{"formula": "(10-11)-oriented huntite-type SmFe3(BO3)4 surface", "case": "terminated by O over O and B, from the bulk band edges", "xc": "HSE06", "remark": "4f levels left out", "surface ionization energy [eV]": 7.89}